{"formula": "Mg2C", "sg": "Fm-3m", "xc": "TM", "unit cell volume (Z = 4) [Å³]": 158.0, "volume per atom [Å³]": 13.16}
{"formula": "Cs4F12Mn2Pd", "sg": "I41/amd, no. 141", "xc": "r²SCAN+U", "volume of the unit cell (76 atoms) [Å³]": 1409}
{"formula": "GeHf3Ni2Si3", "sg": "Cm, no. 8", "xc": "r2SCAN meta-GGA", "cell volume [Å³]": 272.4, "number of atoms in the cell": 18, "volume per atom [Å³]": 15.13}
{"formula": "Ca2O4Ti", "sg": "Pbam, no. 55", "xc": "r2SCAN meta-GGA", "unit-cell volume (14 atoms) [Å³]": 169.0}